First-principles data

* HfThF8 (space group I-4m2): PET-MAD-S 1.6 (machine-learned potential) bulk modulus 70 GPa
* PuBaBr4 (space group C2/c): r2SCAN+rVV10 sizes of spin moments (with spin-orbit coupling, Pu) 5.31 μB, net spin moment (with spin-orbit coupling) 5.87 μB per formula unit
* CePdSn (space group Pnma): DFT-r2SCAN largest atomic moment 0.97 μB, magnetisation 0.00 T, size of the spin polarisation at Fermi level 0.00 %, lead of parallel spins over the best other order -5 meV per magnetic atom
* ordered Zr0.5Ti0.5O2 (space group C2/c): DFT-r2SCAN volume 10.6 Å³/atom